Calculated properties

formula; space group; case; theory; remark; result
L21 MnCo2Al; -; -; AM05; doubtful: the average over energy may be far from the value at the Fermi level itself, and can even change the other way; near-Fermi-level density of states (DOS, window half-width ≈ 0.2 eV) 0.575 states/eV per atom
RhCu3; Cmmm; -; rSCAN; -; "near-Fermi-level density of states (DOS, window half-width ≈ 0.2 eV) 0.684 states/eV per atom; average v_F 4.047 10⁵ m/s"
TaMoW6; Cmmm; -; r2SCAN; -; near-Fermi-level density of states (DOS, window half-width ≈ 0.2 eV) 0.388 states/eV per atom
titanium arsenide; P-6m2; -3% (0001) biaxial strain, out-of-plane dimension fixed; WC; -; "near-Fermi-level density of states (DOS, window half-width ≈ 0.2 eV) 0.770 states/eV per atom; average v_F 2.623 10⁵ m/s; spin polarization P close to the Fermi level -20.37 %; max. atomic spin moment m_s 0.450 μ_B"
Fe3Zn; Immm; -; r2SCAN; -; "near-Fermi-level density of states (DOS, window half-width ≈ 0.2 eV) 0.545 states/eV per atom; average v_F 4.409 10⁵ m/s; spin polarization P close to the Fermi level -47.24 %; max. atomic spin moment m_s 2.743 μ_B; ΔE relative to Fm-3m -17.55 meV per atom"
Sc4NS; C2/m; (010) surface plane, 6.7 Å thick film; r2SCAN; -; near-Fermi-level density of states (DOS, window half-width ≈ 0.2 eV) 0.934 states/eV per atom
Co4PtPd2Ni3; P4mm; -; PBEsol; -; "near-Fermi-level density of states (DOS, window half-width ≈ 0.2 eV) 1.312 states/eV per atom; spin polarization P close to the Fermi level -70.23 %; max. atomic spin moment m_s 1.865 μ_B"
Ta3Ru4Zn; R-3m; on the lattice of V3Ru4Zn; PBEsol; -; "near-Fermi-level density of states (DOS, window half-width ≈ 0.2 eV) 0.294 states/eV per atom; arithmetic mean of the Voigt and Reuss shear moduli 163.9 GPa; isotropic Young's modulus in the Voigt–Reuss–Hill (VRH) scheme 438.8 GPa; single-crystal elastic constant C11 684.7 GPa; single-crystal elastic constant C12 336.7 GPa; single-crystal elastic constant C13 330.5 GPa"
TaPt2Se4Te2; Cm; -; r2SCAN+rVV10; doubtful: the average over energy may be far from the value at the Fermi level itself, and can even change the other way; near-Fermi-level density of states (DOS, window half-width ≈ 0.2 eV) 0.450 states/eV per atom
Tl2BaPtO4; I-4m2; -; OFR2; -; near-Fermi-level density of states (DOS, window half-width ≈ 0.2 eV) 1.187 states/eV per atom
ZrNb2Mn; P4/mmm; +3% [110] uniaxial strain; r2SCAN; -; "near-Fermi-level density of states (DOS, window half-width ≈ 0.2 eV) 0.896 states/eV per atom; average v_F 3.810 10⁵ m/s; E(ε) − E(0) 2.057 meV per atom; uniaxial stress (+ tensile, − compressive) 1.711 GPa"
La2PdAgO6; R-3; fixed La2PdCuO6 cell; r2SCAN; -; near-Fermi-level density of states (DOS, window half-width ≈ 0.2 eV) 0.406 states/eV per atom
VNb; Cmmm; fixed TaNb cell; LDA (VWN); -; "near-Fermi-level density of states (DOS, window half-width ≈ 0.2 eV) 2.006 states/eV per atom; average v_F 3.499 10⁵ m/s"
Sb2STe2; C2/m; -; rev-vdW-DF2; -; near-Fermi-level density of states (DOS, window half-width ≈ 0.2 eV) 0.382 states/eV per atom
LaYNi2Ge4; Amm2; +1.5% isotropic strain within the (001) plane; N12; -; near-Fermi-level density of states (DOS, window half-width ≈ 0.2 eV) 0.475 states/eV per atom
Mn2InAl; P4/mmm; -; SCAN+rVV10; -; "near-Fermi-level density of states (DOS, window half-width ≈ 0.2 eV) 0.690 states/eV per atom; average v_F 3.823 10⁵ m/s; spin polarization P close to the Fermi level -55.22 %; max. atomic spin moment m_s 3.493 μ_B"
Y5Cu4Ga; P4/mmm; -; r2SCAN; -; near-Fermi-level density of states (DOS, window half-width ≈ 0.2 eV) 0.570 states/eV per atom
Pb4HgTe5; I4/mmm; +2% isotropic strain within the (001) plane; r2SCAN; doubtful: the average over energy may be far from the value at the Fermi level itself, and can even change the other way; near-Fermi-level density of states (DOS, window half-width ≈ 0.2 eV) 0.165 states/eV per atom
Hf2TaNbGe2; Immm; (100) surface, 7.6 Å film; r2SCAN+SOC; -; near-Fermi-level density of states (DOS, window half-width ≈ 0.2 eV) 1.005 states/eV per atom
MnTiVS4; Cm; -; r2SCAN; -; "near-Fermi-level density of states (DOS, window half-width ≈ 0.2 eV) 0.350 states/eV per atom; spin polarization P close to the Fermi level 28.75 %; max. atomic spin moment m_s 1.844 μ_B"
SrNi4In2; I4/mcm; (101) surface plane, 11.0 Å thick film; HSE06; -; near-Fermi-level density of states (DOS, window half-width ≈ 0.2 eV) 0.488 states/eV per atom
PtAu; Pmmn; -; HISS; -; "near-Fermi-level density of states (DOS, window half-width ≈ 0.2 eV) 0.565 states/eV per atom; average v_F 5.815 10⁵ m/s"
V3GaO6; R3; fixed ScV3O6 cell; r2SCAN; -; "near-Fermi-level density of states (DOS, window half-width ≈ 0.2 eV) 0.318 states/eV per atom; spin polarization P close to the Fermi level 100 %; max. atomic spin moment m_s 1.690 μ_B"
NbTiGe; P-62m; -; r2SCAN; doubtful: the average over energy may be far from the value at the Fermi level itself, and can even change the other way; near-Fermi-level density of states (DOS, window half-width ≈ 0.2 eV) 0.682 states/eV per atom